According to BLYP, Co4Mn4CN (space group P4/mmm) (remark: another spin order may be lower) has a total spin moment per formula unit of 14.31 μB. At the r²SCAN level, KNaTe (space group P63/mmc) shows a total magnetic moment per formula unit of 0.00 μB. At the MS2 level, Mn2La2O3Se2 (space group I4/mmm) shows a magnetic moment of 0.00 μB per formula unit. At the PBEsol+SOC level, YFeB2O6 (space group R-3) (remark: not the ground state) shows a net magnetic moment of 5.00 μB/formula unit.